At the r2SCAN meta-GGA level, Mo2Cr3C2 (C2/m) shows a ⟨q_Bader⟩(Mo) of 0.51 e, a ⟨q_Bader⟩(Cr) of 0.68 e and a ⟨q_Bader⟩(C) of -1.54 e.

At the SevenNet-l3i5 (machine-learned potential) level, SrMgC2O6 (R-3) shows a Hill-averaged shear modulus G_H of 34.60 GPa, a VRH Young's modulus of 90.76 GPa, a c11 of 173.1 GPa, a c12 of 65.15 GPa, a c13 of 50.95 GPa and a c33 of 88.15 GPa.

According to r2SCAN meta-GGA, Ba2Ir2Sn2N (C2/m) has a Ba 5p electron count per atom (filled states) of 6.0, a barium 5p band centre (filled states only, Fermi level at zero) of -13.72 eV, an Ir 5d electron count per atom (filled states) of 7.9, an iridium 5d band centre (filled states only, Fermi level at zero) of -2.95 eV, a Sn 5s electron count per atom (filled states) of 1.6 and a tin 5s band centre (filled states only, Fermi level at zero) of -7.52 eV.

According to r2SCAN+rVV10, with independent particles, Hf2CSb (P63/mmc) has an extinction coefficient k of the film at 193 nm of 2.13, a 193 nm refractive index (RI) of the film of 1.84 and a thickness for OD 3 at 193 nm of 50 nm.

According to BEEF-vdW, CoGe2 (cobalt digermanide) (Cmce) (+2% [100] uniaxial strain) has a mean density of states in a window of roughly ±0.4 eV centred on E_F of 0.462 states/eV per atom.

At the r2SCAN meta-GGA level, a (311)-oriented surface of RuAl2 (Fddd) shows a specific surface energy of 2.1 J/m^2.

According to TASK, Li2SrPbP2 (P-3m1) has an orientationally averaged effective hole mass (harmonic average) of 0.269 m0 and a median energy of optical excitations of 3.523 eV.

At the r2SCAN meta-GGA level, CsCrO3Cl (Pnma) shows an rms displacement u_rms of Cs along [100] at T = 298 K of 0.175 Å, a root-mean-square displacement of cesium atoms along b at 298 K of 0.174 Å, an rms displacement of Cs along c at 298 K of 0.165 Å, an rms displacement u_rms of Cr along [100] at T = 298 K of 0.149 Å, a root-mean-square displacement of chromium atoms along b at 298 K of 0.158 Å and an rms displacement of Cr along c at 298 K of 0.154 Å.

According to r2SCAN+SOC, NiCo2IrSe8 (P2/m) has a Ni orbital magnetic moment (spin quantization axis along b) of 0.067 μ_B and a Co orbital magnetic moment (spin quantization axis along b) of 0.066 μ_B.

At the r2SCAN+U level, YBiNi2O6 (R3) shows an average Bader volume of Y of 12.5 Å^3, an average Bader volume of Bi of 13.2 Å^3, an average Bader volume of Ni of 9.0 Å^3 and an average Bader volume of O of 12.7 Å^3.

At the r2SCAN+rVV10 level, KVS3 (P21/m) shows a reflectance dip wavelength of 400 nm and a reflectivity at the bottom of the spectral dip of 21 %.

According to r2SCAN shifted to the HSE06 gap, FrNaHgF6 (P312) has a static refractive index n(0) of 1.66, an optical permittivity ε_opt of 2.77, a real part of the complex refractive index at 589 nm of 1.77, a Δn(λ → ∞) of 0.000, a birefringence at a wavelength of 589 nm of 0.013 and a photon energy hν at the 1 per micron onset of direct absorption of 2.57 eV.